r2SCAN predicts that Ba4NbO12Ru3 [No. 166] has a magnetization M of 0.00 μB per atom.

r2SCAN predicts that Cu3O6V [No. 15] (remark: the magnetic order is undecided) has a magnetization M of 0.00 μB per atom.

r2SCAN predicts that Ca2IrO4 [No. 61] has a magnetization M of 0.00 μB per atom.

r2SCAN+U predicts that LiNiO4Pt [No. 74] has a magnetization M of 0.00 μB per atom.

PBEsol predicts that Ta3NbFe4Co4Ga4 [P-43m] (+3% biaxial strain in the (111) plane) has a magnetization M of 0.25 μB per atom.

r2SCAN gives Ba2Ge5Si3O18 [P-6] a magnetization M of 0.00 μB per atom.

r2SCAN+U gives F6PuRbTl2 [No. 14] a magnetization M of 0.50 μB per atom.

r2SCAN+rVV10 predicts that CuIIn31P31 [No. 160] has a magnetization M of 0.00 μB per atom.

r2SCAN predicts that FeS2Zn [No. 115] has a magnetization M of 0.00 μB per atom.

PBEsol predicts that FeO6Sc2Sr [No. 148] has a magnetization M of 0.20 μB per atom.

When FeNi3 (Cu3Au type, Pm-3m) is measured, the saturation moment per atom is 1.2 μB (0 K, ordered state). r2SCAN gives FeNi3 [P63/mmc] a magnetization M of 1.31 μB per atom.

r2SCAN+rVV10 predicts that FeIn2S4 [I-42m] has a magnetization M of 0.00 μB per atom.